{"compound": "RbAsI4O12", "space_group": "#5", "method": "HSE06 hybrid DFT", "conventional cell volume (36 atoms) [Å³]": 645.4}